Q: What does r2SCAN+rVV10 give for Au3MnBa2Sb4 (P-4m2)?
A: The mean Bader basin volume (Ba) is 27.1 Å³, the mean Bader basin volume (Mn) is 16.7 Å³, the mean Bader basin volume (Au) is 26.4 Å³ and the mean Bader basin volume (Sb) is 28.4 Å³.

Task: estimate the r²SCAN result for BiLaO3 (R3c) (remark: without LO-TO splitting).
Answer: top optical phonon 546 cm⁻¹

Task: estimate the PET-OMAD-S (machine-learned potential) result for AuIn3P4 (I-42m).
Answer: energy of formation -0.02 eV per atom

Q: What does HSE give for C15H9BrN2O (P-1)?
A: The theoretical band gap is 2.94 eV.

Task: estimate the r²SCAN result for Al12La (I4/mmm).
Answer: mean Bader charge (La) 1.31 e and mean Bader charge (Al) -0.11 e

Q: What does r²SCAN give for TlCaH (P4/nmm)?
A: The states at Fermi level with spin-orbit coupling is 0.24 per eV per atom.

Q: What does r2SCAN+U give for Ni3VP4O16 (Pm)?
A: The nearest neighbours (P–O) is 1.47 Å, the nearest neighbours (V–O) is 1.77 Å and the nearest neighbours (Ni–O) is 1.91 Å.

Q: What does r²SCAN give for PtRh2Mo (Amm2)?
A: The resistivity times mean free path along worst axis is 14.5 ×10⁻¹⁶ Ω m².